Q: What does DFT (r2SCAN) give for orthorhombic AlGa4La in Cmcm?
A: The convex hull distance ΔE_hull is 119 meV per atom, the E_coh is 3.50 eV per atom, the DOS at E_F is 0.39 per eV per atom, the bare electronic specific heat coefficient γ is 5.46 mJ/(mol K²) and the crystal density is 6.09 g cm⁻³.

Q: What does PBEsol+DMFT give for tetragonal N2ScTi in P4/mmm (in the unit cell of ScZrN2)?
A: The Sommerfeld parameter γ is 3.880 mJ/(mol K²).

Task: estimate the DFT (r2SCAN) result for tetragonal PtRuSb2Zr2 in I-42d.
Answer: S_vib(50 K) 16.8 J/(mol K), S_vib(100 K) 64.8 J/(mol K), S_vib(200 K) 146.4 J/(mol K), S_vib(298 K) 201.6 J/(mol K), S_vib(600 K) 303.0 J/(mol K) and S_vib(1000 K) 378.6 J/(mol K)

Task: estimate the PBEsol+DMFT result for orthorhombic Ir3Ru3W2 in Amm2.
Answer: Sommerfeld parameter γ 10.096 mJ/(mol K²)

Task: estimate the DFT (r2SCAN) result for monoclinic MnPt4 in C2/m.
Answer: convex hull distance ΔE_hull 13 meV per atom, E_coh 5.60 eV per atom, DOS at E_F 0.82 per eV per atom, bare electronic specific heat coefficient γ 9.65 mJ/(mol K²), crystal density 18.42 g cm⁻³ and formation energy per atom including spin-orbit coupling -0.387 eV per atom

Q: What does DFT (r2SCAN) give for hexagonal CaIr3Si2 in P6/mmm?
A: The convex hull distance ΔE_hull is 62 meV per atom, the E_coh is 6.31 eV per atom, the DOS at E_F is 0.32 per eV per atom, the bare electronic specific heat coefficient γ is 4.56 mJ/(mol K²), the crystal density is 11.44 g cm⁻³ and the formation energy per atom including spin-orbit coupling is -0.825 eV per atom.

Q: What does PBEsol+DMFT give for C15 Co2Ti?
A: The Sommerfeld parameter γ is 15.069 mJ/(mol K²).

Task: estimate the DFT (r2SCAN) result for orthorhombic Cd4OS3 in Pmn21.
Answer: S_vib(50 K) 48.0 J/(mol K), S_vib(100 K) 109.6 J/(mol K), S_vib(200 K) 208.0 J/(mol K), S_vib(298 K) 276.8 J/(mol K), S_vib(600 K) 409.6 J/(mol K) and S_vib(1000 K) 509.6 J/(mol K)